Simulation summary

Crystal  Space group  Method  Result
ZrGeO4  P4/nbm  SevenNet-0 (machine-learned potential)  conventional cell volume (Z = 2) 128.8 Å³
Ga3AlP4  Amm2  DFT-PBEsol  conventional cell volume (16 atoms) 322.9 Å³
ZrPtS4  No. 2  PET-OMAD-S+D3(BJ) (machine-learned potential)  conventional cell volume 451.0 Å³; number of formula units Z 4; volume per atom 18.79 Å³
NdVO4  No. 141  r2SCAN+D4  conventional cell volume 346.6 Å³; number of atoms in the cell 24
TiAg3Al8  No. 21  MACE-MPA-0 (machine-learned potential)  conventional cell volume (Z = 2) 434.4 Å³
In2GaSb3  Imm2  DFT-PBEsol  conventional cell volume (Z = 2) 390.2 Å³
almandine (Fe3Al2Si3O12)  -  AM05  conventional cell volume 1522 Å³; number of formula units Z 8; volume per atom 9.510 Å³
Li3Sb  Fm-3m  PBEsol+D3(BJ)  conventional cell volume (16 atoms) 257.0 Å³
K3LiNp2O6  C2/m  DFT-r2SCAN  conventional cell volume 387.4 Å³; number of atoms in the cell 24
NdPt2  No. 227  PET-OMat (a learned potential that was trained on PBE), at its own relaxed structure and not DFT's  conventional cell volume 474.7 Å³; number of formula units Z 8
Sr3Sn2O7  No. 63  rigid-ion Morse (force field)  conventional cell volume (48 atoms) 689.8 Å³
ZrSc3Mo6Cr2  No. 160  DFT-HSE06  conventional cell volume (hexagonal axes) 615.1 Å³; number of atoms in the cell 36
In2AsAlN4  I-42m  PET-MAD-S 1.6 (machine-learned potential)  conventional cell volume (Z = 2) 223.3 Å³
YGaN2  No. 43  DFT-r2SCAN  conventional cell volume (Z = 8) 417.3 Å³
Ag16Ga7Al8AsS32  I-4  r2SCANh  conventional cell volume (Z = 2) 2756 Å³
NiTa2O6  No. 58  r2SCAN+U  conventional cell volume 205.2 Å³; number of atoms in the cell 18
ordered InP0.4As0.6  No. 119  PET-OMAD-S (machine-learned potential)  conventional cell volume (20 atoms) 541.6 Å³; volume per atom 27.08 Å³
Nb2O5  Pmmn  DFT-r2SCAN  conventional cell volume 196.4 Å³; number of formula units Z 2
AlB2-type TiB2  No. 191  DFT (LDA)  conventional cell volume 24.57 Å³; number of formula units Z 1; volume per atom 8.192 Å³
AgInRuH6  P312  SevenNet-0+D3(BJ) (machine-learned potential)  conventional cell volume 90.13 Å³; number of atoms in the cell 9
Ca2MgSi3  R-3m  DFT-PBEsol  conventional cell volume (hexagonal axes, Z = 3) 348.4 Å³
K2NaBi  No. 194  DFT-r2SCAN  conventional cell volume 316.5 Å³; number of atoms in the cell 8
SrLuCuSe3  No. 63  DFT-r2SCAN  conventional cell volume (24 atoms) 571.9 Å³; volume per atom 23.83 Å³
Sr2Zr3O8  No. 12  MACE-MPA-0 (machine-learned potential)  conventional cell volume 414.3 Å³; number of atoms in the cell 26; volume per atom 15.94 Å³
CuPt-ordered GaP0.5As0.5  No. 160  DFT-PBE  conventional cell volume (hexagonal axes, 12 atoms) 271.2 Å³
Ag3Br3Cl2  No. 8  DFT-r2SCAN  conventional cell volume 425.3 Å³; number of atoms in the cell 16
ScBN2  P3m1  MACE-MPA-0 (machine-learned potential)  conventional cell volume 39.90 Å³; number of atoms in the cell 4
Dy4Ir7Ge6  No. 229  DFT-r2SCAN  conventional cell volume 581.4 Å³; number of atoms in the cell 34
RuCoAl2  No. 225  DFT-PBEsol  conventional cell volume (16 atoms) 197.6 Å³
Ba2HfSbO6  No. 65  DFT-r2SCAN  conventional cell volume 597.6 Å³; number of atoms in the cell 40
Ca2PdZrO6  No. 146  DFT-r2SCAN  conventional cell volume (hexagonal axes, Z = 3) 392.7 Å³
TiP-type ZrAs  P63/mmc  DFT (LDA)  conventional cell volume 156.5 Å³; number of formula units Z 4